First-principles data

Crystal; Space group; Method; Remark; Magnetic moment [μB/formula unit]
GdLuSc2Al4; Pmmm; r²SCAN; -; 7.17
MnLuNO; P4/mmm; vdW-DF2; not the ground state; 4.63
Mn3CaSiGe3O12; R-3; MS1; not the ground state; 15.0
Sc4Ni3Rh; Pmmm; r²SCAN; -; 0.00